{"compound": "BiInPd4", "space_group": "C2/m", "method": "DFT (r2SCAN)", "absolute value of the nuclear quadrupole coupling constant of bismuth [MHz]": 291, "highest Bi NQR frequency [MHz]": 48.3}
{"compound": "MnRbSe2", "space_group": "I-4m2", "method": "r2SCAN+rVV10", "absolute value of the nuclear quadrupole coupling constant of manganese [MHz]": 5.78, "highest Mn NQR frequency [MHz]": 1.73, "EFG V_zz (Se) [×10²¹ V/m²]": 6.91, "asymmetry parameter η of the Se EFG tensor": 0.35}
{"compound": "ZnTa4Si", "space_group": "I422", "method": "DFT (r2SCAN)", "absolute value of the nuclear quadrupole coupling constant of zinc [MHz]": 17.0, "highest Zn NQR frequency [MHz]": 5.11, "EFG V_zz (Si) [×10²¹ V/m²]": 2.66, "asymmetry parameter η of the Si EFG tensor": 0.00}
{"compound": "BaCaS2", "space_group": "P4/nmm", "method": "r2SCAN+rVV10", "absolute value of the nuclear quadrupole coupling constant of calcium [MHz]": 2.64, "highest Ca NQR frequency [MHz]": 0.567}
{"compound": "Ir2NiScB", "space_group": "P4/mmm", "method": "DFT (r2SCAN)", "absolute value of the nuclear quadrupole coupling constant of nickel [MHz]": 15.8, "highest Ni NQR frequency [MHz]": 7.89, "EFG V_zz (B) [×10²¹ V/m²]": 0.40, "asymmetry parameter η of the B EFG tensor": 0.00, "absolute value of the nuclear quadrupole coupling constant of boron [MHz]": 0.394, "highest B NQR frequency [MHz]": 0.197}
{"compound": "ZrRuIn5", "space_group": "P4/mmm", "method": "DFT (r2SCAN)", "absolute value of the nuclear quadrupole coupling constant of ruthenium [MHz]": 21.4, "highest Ru NQR frequency [MHz]": 6.42}
{"compound": "MgPd2Pt4", "space_group": "C2/m", "method": "DFT (r2SCAN)", "absolute value of the nuclear quadrupole coupling constant of palladium [MHz]": 41.5, "highest Pd NQR frequency [MHz]": 12.4}
{"compound": "AlCu2Y5", "space_group": "I4/mcm", "method": "DFT (r2SCAN)", "absolute value of the nuclear quadrupole coupling constant of aluminum [MHz]": 2.37, "highest Al NQR frequency [MHz]": 0.711}
{"compound": "Ca2NaCs3F9", "space_group": "P-3m1", "method": "DFT (r2SCAN)", "absolute value of the nuclear quadrupole coupling constant of calcium [MHz]": 0.219, "highest Ca NQR frequency [MHz]": 0.047}
{"compound": "HfPu2NiS5", "space_group": "Cmc2_1", "method": "DFT (r2SCAN)", "absolute value of the nuclear quadrupole coupling constant of hafnium [MHz]": 932, "highest Hf NQR frequency [MHz]": 191}
{"compound": "Cu2PdCoSc4", "space_group": "R-3m", "method": "DFT (r2SCAN)", "absolute value of the nuclear quadrupole coupling constant of palladium [MHz]": 15.9, "highest Pd NQR frequency [MHz]": 4.77, "EFG V_zz (Cu) [×10²¹ V/m²]": 0.36, "asymmetry parameter η of the Cu EFG tensor": 0.00, "absolute value of the nuclear quadrupole coupling constant of copper [MHz]": 1.89, "highest Cu NQR frequency [MHz]": 0.945}
{"compound": "Pd4ZnAl", "space_group": "Pnma", "method": "DFT (r2SCAN)", "absolute value of the nuclear quadrupole coupling constant of aluminum [MHz]": 4.48, "highest Al NQR frequency [MHz]": 1.28}